First-principles data

## ordered CdTe<sub>0.75</sub>S<sub>0.25</sub> (Pmm2, No. 25), F substituting for S (F<sub>S</sub>), at the chemical potential limit most favorable to the defect
r2SCAN+rVV10 with HSE06 band edges results
defect formation energy at the valence band maximum (q = +1): 0.30 eV
defect formation energy at the valence band maximum (q = 0): 1.49 eV
defect formation energy at the valence band maximum (q = -1): 2.31 eV

## Ba2SiSe4 (P21/m), F on Se's site, site 4f at 0.01 0.51 0.28, in the growth that favours it most
r2SCAN+rVV10 with HSE06 band edges results
defect formation energy at the valence band maximum (q = +1): -0.75 eV
defect formation energy at the valence band maximum (q = -1): 3.62 eV

## Hg2CdZnS4 (I-42m), F on S's site, in the growth that favours it most
r2SCAN with HSE06 band edges results
remark: further charges may be stable
defect formation energy at the valence band maximum (q = +1): -0.29 eV
defect formation energy at the valence band maximum (q = -1): 2.34 eV

## ordered Ba<sub>0.25</sub>Sr<sub>0.75</sub>O (Cmmm, No. 65), Ba-on-Sr antisite (Ba<sub>Sr</sub>), Wyckoff 4f, x = 0.25, y = 0.25, z = 0.5, most favourable chemical potentials for this defect
r2SCAN with HSE06 band edges results
defect formation energy at the valence band maximum (q = 0): 0.17 eV

## spinel ZnIn2O4 (Fd-3m), Al on Zn's site, in the growth that favours it most
r2SCAN with HSE06 band edges results
remark: further charges may be stable
defect formation energy at the valence band maximum (q = +1): -2.36 eV

## K<sub>2</sub>ZrGe<sub>2</sub>O<sub>7</sub> (C2/c, No. 15), Ba substituting for K (Ba<sub>K</sub>), at the chemical potential limit most favorable to the defect
r2SCAN with HSE06 band edges results
defect formation energy at the valence band maximum (q = +1): -3.40 eV
defect formation energy at the valence band maximum (q = -1): 6.36 eV

## Sr<sub>9</sub>Cu<sub>2</sub>Zn<sub>4</sub>O<sub>14</sub> (C2/m, No. 12), Fe substituting for Zn (Fe<sub>Zn</sub>), most favourable growth environment for this defect, position 4i, (x, y, z) = (0.39, 0, 0.8)
r2SCAN with HSE06 band edges results
defect formation energy at the valence band maximum (q = +1): -1.41 eV
defect formation energy at the valence band maximum (q = 0): 1.22 eV

## pyrite-type ruthenium diselenide, Br substituting for Se (Br<sub>Se</sub>), at the chemical potential limit most favorable to the defect
r2SCAN with HSE06 band edges results
defect formation energy at the valence band maximum (q = +1): 0.30 eV
defect formation energy at the valence band maximum (q = 0): 1.55 eV

## In<sub>2</sub>AlN<sub>3</sub> (Cmc2<sub>1</sub>, No. 36), Eu substituting for In (Eu<sub>In</sub>), host decomposition products as atomic reservoirs
r2SCAN with HSE06 band edges results
remark: further charges may be stable
defect formation energy at the valence band maximum (q = -1): 3.22 eV

## alpha-boron, interstitial H atom (H<sub>i</sub>), at the chemical potential limit most favorable to the defect
r2SCAN with HSE06 band edges results
defect formation energy at the valence band maximum (q = +1): 1.60 eV
defect formation energy at the valence band maximum (q = 0): 3.13 eV
defect formation energy at the valence band maximum (q = -1): 4.22 eV

## ordered MgSe<sub>0.75</sub>S<sub>0.25</sub> (Pmn2<sub>1</sub>, No. 31), Se-on-S antisite (Se<sub>S</sub>), at the chemical potential limit most favorable to the defect
r2SCAN+rVV10 with HSE06 band edges results
defect formation energy at the valence band maximum (q = 0): -0.07 eV

## rock salt strontium sulphide, N substituting for S (N<sub>S</sub>), at the chemical potential limit most favorable to the defect
r2SCAN+rVV10 with HSE06 band edges results
defect formation energy at the valence band maximum (q = +2): 0.08 eV
defect formation energy at the valence band maximum (q = +1): 0.69 eV
defect formation energy at the valence band maximum (q = 0): 1.41 eV
defect formation energy at the valence band maximum (q = -1): 3.25 eV

## Bi<sub>2</sub>O<sub>2</sub>(SeO<sub>4</sub>) (Ccce, No. 68), Zr substituting for Bi (Zr<sub>Bi</sub>), host decomposition products as atomic reservoirs
r2SCAN with HSE06 band edges results
defect formation energy at the valence band maximum (q = +1): -0.48 eV

## cobalt diarsenide (P2<sub>1</sub>/c, No. 14), Co vacancy defect (Vac<sub>Co</sub>), at the chemical potential limit most favorable to the defect
r2SCAN with HSE06 band edges results
remark: further charges may be stable
defect formation energy at the valence band maximum (q = +1): 2.72 eV
defect formation energy at the valence band maximum (q = 0): 2.99 eV

## silver hexaselenohypodiphosphate (P2<sub>1</sub>2<sub>1</sub>2<sub>1</sub>, No. 19), N substituting for Se (N<sub>Se</sub>), 4a site at x = 0.24, y = 0.2, z = 0.79, growth conditions giving the lowest defect formation energy
r2SCAN with HSE06 band edges results
remark: further charges may be stable
defect formation energy at the valence band maximum (q = 0): 2.77 eV
defect formation energy at the valence band maximum (q = -1): 3.15 eV

## MgTiIrAl (F-43m), Ti vacancy, in the growth that favours it most
r2SCAN with HSE06 band edges results
remark: further charges may be stable
defect formation energy at the valence band maximum (q = -4): 2.44 eV

## molybdenum sulfide selenide (P-3m1, No. 164), N substituting for S (N<sub>S</sub>), at the chemical potential limit most favorable to the defect
r2SCAN+rVV10 with HSE06 band edges results
defect formation energy at the valence band maximum (q = 0): 1.58 eV
defect formation energy at the valence band maximum (q = -1): 1.86 eV

## Cd3SeS2 (Fdd2), Cd vacancy, site 16b at 0.01 0.08 0.5, in the growth that favours it most
r2SCAN+rVV10 with HSE06 band edges results
remark: further charges may be stable
defect formation energy at the valence band maximum (q = +4): 1.80 eV
defect formation energy at the valence band maximum (q = +3): 1.51 eV
defect formation energy at the valence band maximum (q = +2): 1.35 eV
defect formation energy at the valence band maximum (q = 0): 2.38 eV
defect formation energy at the valence band maximum (q = -1): 2.96 eV
defect formation energy at the valence band maximum (q = -2): 4.05 eV

## lithium nitridoborate (P2<sub>1</sub>/c, No. 14), interstitial H atom (H<sub>i</sub>), at the chemical potential limit most favorable to the defect
r2SCAN with HSE06 band edges results
defect formation energy at the valence band maximum (q = +1): -0.70 eV
defect formation energy at the valence band maximum (q = 0): 2.81 eV
defect formation energy at the valence band maximum (q = -1): 4.67 eV

## La2MgZnTe5 (Cmc21), La on Zn's site, in the growth that favours it most
r2SCAN+rVV10 with HSE06 band edges results
remark: further charges may be stable
defect formation energy at the valence band maximum (q = +1): 0.88 eV
defect formation energy at the valence band maximum (q = 0): 2.21 eV

## kesterite Ag2ZnGeS4 (I-4), Zn vacancy, in the growth that favours it most
r2SCAN with HSE06 band edges results
defect formation energy at the valence band maximum (q = +2): 1.18 eV
defect formation energy at the valence band maximum (q = 0): 1.64 eV
defect formation energy at the valence band maximum (q = -2): 2.95 eV

## beta-tantalum oxynitride (P2<sub>1</sub>/c, No. 14), N vacancy defect (Vac<sub>N</sub>), at the chemical potential limit most favorable to the defect
r2SCAN with HSE06 band edges results
remark: further charges may be stable
defect formation energy at the valence band maximum (q = +3): -4.74 eV
defect formation energy at the valence band maximum (q = +2): -2.94 eV
defect formation energy at the valence band maximum (q = +1): -1.24 eV

## Cd<sub>2</sub>GeSiAs<sub>4</sub> (I-4, No. 82), Ge vacancy defect (Vac<sub>Ge</sub>), at the chemical potential limit most favorable to the defect
r2SCAN+rVV10 with HSE06 band edges results
remark: further charges may be stable
defect formation energy at the valence band maximum (q = -4): 5.74 eV

## cubic boron arsenide, As-on-B antisite (As<sub>B</sub>), at the chemical potential limit most favorable to the defect
r2SCAN with HSE06 band edges results
remark: further charges may be stable
defect formation energy at the valence band maximum (q = +2): 1.96 eV
defect formation energy at the valence band maximum (q = +1): 2.69 eV
defect formation energy at the valence band maximum (q = 0): 3.94 eV